Simulation summary

compound; symmetry; system; functional; remark; result
NbMo2Pt; P4_2/mmc; neutral Mo on the Pt site (Mo(Pt)), 32-atom cell, from the pure elements; AM05; doubtful: it includes the strain energy of another functional's geometry; ΔE_f 0.78 eV
Co3(SeO3)3·H2O; P-1; -; r²SCAN+U; -; "E_above_hull 0.0 meV atom⁻¹; theoretical density 4.15 g/cc"
Mg2BrCl3; R-3m; Cl vacancy, in the growth that favours it most; r²SCAN+rVV10 with HSE06 band edges; further charges may be stable; ΔH_f (E_F = E_VBM + E_g/2) 0.38 eV
Zr2WSi2; P4/mbm; -; rev-vdW-DF2; -; volume 17.0 Å³ per atom
BaBiRuO6; P312; -; r²SCAN and HSE06; -; "elastic stiffness C11 175 GPa; elastic stiffness C12 97.8 GPa; elastic stiffness C13 51.4 GPa; elastic stiffness C33 92.7 GPa; elastic stiffness C44 32.2 GPa; elastic stiffness C15 -13.9 GPa"
Ag2CdSnTe4; I-42m; -; PBEsol+D3(BJ); -; volume 31.6 Å³ per atom
4H-SiC; P63mc; Sr on Si's site, site 2a at 0 0 0; r²SCAN with HSE06 band edges; further charges may be stable; "zero-phonon energy for electron capture at a centre of charge 0 1.69 eV; d_FC (electron capture, initial charge state 0) 0.32 eV; mean phonon energy ħω for electron capture at q = 0 74 meV; S (Huang–Rhys, lower bound) for e⁻ capture at q = 0 4.3; classical barrier height E_b for radiationless electron capture at defect charge 0 1.46 eV; peak emission energy E_em for electron capture at charge 0 (if radiative) 1.37 eV"
Ta4Pd; I4/m; at 7.5 GPa; DFT (r2SCAN); -; volume 16.8 Å³ per atom
a-Sb35Se35Te30; -; -; r²SCAN+rVV10; a learned potential made the glass; "density (d) 5.492 g/cc; Young modulus 19.354 GPa; average bond length 2.746 Å; E_form -0.097 eV atom⁻¹"
BaSrPt2; P-6m2; -; DFT (r2SCAN); -; average interband ε₂ between 800 and 2500 nm 20
La3Cu2Zn2As4; P-3m1; -; DFT (r2SCAN); -; "electron occupation of the 3d subshell per zinc atom 10; DOS-weighted average of E − E_F over occupied Zn 3d states -8.24 eV; electron occupation of the 4s subshell per arsenic atom 1.6; DOS-weighted average of E − E_F over occupied As 4s states -11.78 eV; electron occupation of the 4p subshell per arsenic atom 4.1; DOS-weighted average of E − E_F over occupied As 4p states -3.64 eV"
Sc3Se3S(310) surface; I4_132; -; DFT (r2SCAN); -; specific surface energy 0.59 J m⁻²
Ba2YbNbO6; Fm-3m; -; r²SCAN shifted to the HSE06 gap; -; "zero-frequency electronic refractive index 1.93; high-frequency relative permittivity 3.73; refractive index at a wavelength of 589 nm 1.96; Abbe value 53; threshold energy for direct absorption of 1 per micrometer 4.52 eV; calculated energy difference ΔE (absorption onset minus band gap) 0.00 eV"
Na2CdOTe; P4/mmm; -; DFT (r2SCAN); -; "V_zz at the O nucleus 12.1 ×10²¹ V/m²; η_Q(O) 0.00; magnitude of e²qQ/h at the O site 7.51 MHz; highest NQR transition frequency for O 2.25 MHz; V_zz at the Te nucleus -27.2 ×10²¹ V/m²; η_Q(Te) 0.00"
cubic Ti3Sb; -; dilute limit of Al doping; DFT (r2SCAN); it replaces Sb; "enthalpy of dissolution per solute atom at saturation 0.31 eV; volume change -1.9 Å³ per solute atom"
TiSn2O4; P4_2/mbc; O-site N (N(O)), site 8h at 0.1 0.62 0, in the growth that favours it most; r²SCAN with HSE06 band edges; further charges may be stable; "defect formation energy ΔH_D,q (q = 0, E_F = E_V) 2.12 eV; defect formation energy ΔH_D,q (q = -1, E_F = E_V) 2.42 eV"